Simulation summary

formula & symmetry & theory & result \\
\hline
LiInSb & P$\bar{3}$m1 & DFT (PBEsol) & unit cell volume (Z = 2) 163.3 Å³ \\
Zn$_{5}$Se$_{3}$Te$_{2}$ & R3m & hybrid DFT (HSE06) & unit cell volume (hexagonal axes) 763.6 Å³; number of formula units Z 3 \\
TbVO4 & I41/amd & rev-vdW-DF2 & unit cell volume (24 atoms) 324.2 Å³ \\
Ag$_{2}$PbSeTe$_{2}$ & Cmc2$_{1}$ & PET-MAD-S 1.6 (machine-learned potential) & unit cell volume 783.2 Å³; number of formula units Z 4 \\
Ba$_{2}$OsH$_{6}$ & Fm$\bar{3}$m & vdW-DF2 & unit cell volume 558.3 Å³; number of atoms in the cell 36 \\
Hf$_{4}$Mn$_{2}$Fe$_{3}$Co$_{3}$ & P$\bar{1}$ & DFT (PBEsol) & unit cell volume (12 atoms) 160.2 Å³ \\
SrMg$_{3}$Ga & Cmcm & HSE12s & unit cell volume (20 atoms) 542.9 Å³; volume per atom 27.15 Å³ \\
SrRh$_{3}$Ga$_{2}$ & P6/mmm & PET-OMat-S (machine-learned potential) & unit cell volume 108.8 Å³; number of formula units Z 1; volume per atom 18.14 Å³ \\
Ta$_{2}$Ru$_{8}$Ga$_{7}$Ge & Amm2 & DFT (r2SCAN) & unit cell volume (Z = 2) 510.1 Å³; volume per atom 14.17 Å³ \\
Ca2Rh3Cd & R-3m & hybrid DFT (HSE06) & unit cell volume (hexagonal axes) 341.6 Å³; number of formula units Z 3 \\
Rb$_{2}$TlTiCl$_{6}$ & Pmmn & r2SCAN+U+rVV10 & unit cell volume 638.8 Å³; number of atoms in the cell 20; volume per atom 31.94 Å³ \\
CdHgS$_{2}$ & R3m & PBEsol+D3(BJ) & unit cell volume (hexagonal axes) 590.5 Å³; number of formula units Z 6 \\
CsGeH$_{3}$ & P2$_{1}$/m & DFT (r2SCAN) & unit cell volume 218.5 Å³; number of atoms in the cell 10; volume per atom 21.85 Å³ \\
LiCaP & Pm & LAK & unit cell volume 1400 Å³; number of formula units Z 24; volume per atom 19.44 Å³ \\
RaCu$_{2}$O$_{4}$ & P4/mnc & r2SCAN+U & unit cell volume (14 atoms) 233.8 Å³; volume per atom 16.70 Å³ \\
Sr$_{2}$YBiO$_{6}$ & C2/m & DFT (r2SCAN) & unit cell volume 298.4 Å³; number of formula units Z 2 \\
ZrV2 & I4/mmm & DFT (r2SCAN) & unit cell volume 99.47 Å³; number of atoms in the cell 6 \\
Zn$_{2}$SiO$_{4}$ & Cmmm & SevenNet-0 (machine-learned potential) & unit cell volume (14 atoms) 139.7 Å³; volume per atom 9.980 Å³ \\
LiMnP3O9 & P212121 & r2SCAN+U & unit cell volume 642.3 Å³; number of formula units Z 4; volume per atom 11.47 Å³ \\
AlGaTe2 & Cm & HSE06+D3(BJ) & unit cell volume 695.2 Å³; number of atoms in the cell 24 \\
Zr$_{3}$PdAu$_{5}$Al$_{3}$ & Imm2 & PET-OMAD-S (machine-learned potential) & unit cell volume (Z = 2) 418.8 Å³ \\
Ta$_{2}$NbP$_{3}$ & P$\bar{6}$2c & DFT (r2SCAN) & unit cell volume (Z = 2) 215.0 Å³ \\
Hf$_{3}$Ga$_{2}$Sb & Cmcm & DFT (r2SCAN) & unit cell volume (24 atoms) 479.8 Å³; volume per atom 19.99 Å³ \\
Hf$_{3}$NbN & Pm$\bar{3}$m & MS0 & unit cell volume 86.09 Å³; number of atoms in the cell 5; volume per atom 17.22 Å³ \\
Mn$_{3}$Ge & Pm$\bar{3}$n & DFT (PBEsol) & unit cell volume 89.33 Å³; number of formula units Z 2 \\
Hf$_{4}$Ni$_{2}$AsP & P$\bar{1}$ & DFT (r2SCAN) & unit cell volume 265.0 Å³; number of formula units Z 2; volume per atom 16.56 Å³ \\
CrCmOS2 & C2/m & DFT (r2SCAN) & unit cell volume 330.0 Å³; number of atoms in the cell 20 \\
TiSnS$_{2}$Se$_{2}$ & P2/m & DFT-LDA & unit cell volume 128.4 Å³; number of atoms in the cell 6 \\
TlHf2ZrS6 & Cm & DFT (r2SCAN) & unit cell volume (Z = 2) 541.2 Å³ \\
Sr2HfNbO6 & P4/m & DFT (PBEsol) & unit cell volume 131.6 Å³; number of formula units Z 1 \\
rock-salt HfN & - & SCAN & unit cell volume (Z = 4) 90.80 Å³; volume per atom 11.35 Å³ \\
CoOsO4 & C2/m & DFT (r2SCAN) & unit cell volume (Z = 4) 228.0 Å³ \\